- Sc2IrAu in P4/mmm: DFT-r2SCAN energy above the ground-state hull 15 meV per atom, E$_{coh}$ 5.63 eV per atom, density of states at the Fermi energy 0.47 per eV per atom, bare electronic specific heat coefficient γ 4.44 mJ/(mol K²), density ρ 11.08 g/cm3, ΔH$_f$ (incl. SOC) -0.987 eV per atom
- rhombohedral calcium silver arsenide CaAg$_4$As$_2$ in R$\bar{3}$m, No. 166: DFT-r2SCAN energy above the ground-state hull 36 meV per atom, E$_{coh}$ 3.11 eV per atom, density of states at the Fermi energy 0.09 per eV per atom, bare electronic specific heat coefficient γ 1.47 mJ/(mol K²), density ρ 7.42 g/cm3